DFT results

| crystal | symmetry | theory | spin splitting between the valence band edges [eV] | opposite-spin conduction band edge above the CBM [eV] |
|---|---|---|---|---|
| Ca3Y9Al18CrSiO48 | No. 1 | r2SCAN+U | 0.01 | 1.14 |